Compound, Space group, System, Functional, Remark, Result, measured
orthorhombic Ga₂Sn₂S₅, #33, -, DFT-LDA, -, calculated least direct gap 1.36 eV, -
orthorhombic Y₅HfIr₆, #65, -, r2SCAN meta-GGA, -, bulk modulus 149 GPa, -
trigonal NiS₂, #164, -, r2SCAN meta-GGA, doubtful: it includes the strain energy of another functional's geometry, formation energy -0.32 eV per atom, NiS2 (Pa-3): formation enthalpy -133.89 kJ/mol (298 K)
rock-salt InSe, Fm-3m, "(110) surface, ending in InSe over InSe", r2SCAN meta-GGA, -, outer atoms move out from slab middle (In) 0.34 Å; outer atoms move out from slab middle (Se) -0.38 Å, -
tetragonal CaScHfIr₂, #119, -, r2SCAN meta-GGA, -, states at the Fermi level 0.44 per eV per atom, -
triclinic C₁₅H₁₀N₂O, #2, -, r2SCAN+rVV10, -, calculated least direct gap 3.15 eV, -
tetragonal Mg₂Ni₂Cu, #127, -, r2SCAN meta-GGA, -, reflectance (450 nm) 55 %; reflectance (550 nm) 54 %; reflectance (633 nm) 56 %; reflectance (650 nm) 56 %, -
Cmcm Zr3AlN(001) on P4/nmm SrHBr(001), -, -, r2SCAN+rVV10 with HSE06 band edges, this method failed a lab check: a barrier's change between two metals on one substrate, electron barrier 0.69 eV; hole barrier 4.09 eV, -
rhombohedral CdHfO₃, #148, -, r2SCAN meta-GGA, -, density 8.567 g/cm³; mean distance to the nearest neighbour 2.081 Å; lattice constant a 5.517 Å; lattice constant c 14.95 Å; mean distance from the Cd site to its 6 nearest neighbours 2.346 Å, -
cubic YZrIr₄, #216, -, r2SCAN meta-GGA, -, volume 17.3 Å³ per atom, -
monoclinic RbHoBr₄, #15, -, r2SCAN+rVV10, -, field gradient Vzz (Rb) 3.49 ×10²¹ V/m²; field gradient's asymmetry (Rb) 0.81; quadrupole coupling size (Rb) 11.3 MHz; highest NQR line (Rb) 6.23 MHz, -
cubic Ba₂RhHfO₆, #225, -, r2SCAN meta-GGA, -, magnetisation 0.086 T; spin polarisation at Fermi level -100 %, -